Q: What does HSE06 hybrid DFT give for ThSeS (space group Pnma)?
A: The computed least direct gap is 1.16 eV.

Q: What does HSE06 hybrid DFT give for NaAgSe (space group Pnma, orthorhombic)?
A: The computed least direct gap is 0.83 eV.

Task: estimate the HSE06 hybrid DFT result for yttrium titanium tantalate (YTiTaO6) (space group P21/c, monoclinic).
Answer: computed least direct gap 4.86 eV and computed band gap with spin-orbit coupling 4.86 eV

Task: estimate the r2SCAN meta-GGA result for BaAc2CdO5 (space group I4/mcm, tetragonal).
Answer: computed least direct gap 3.10 eV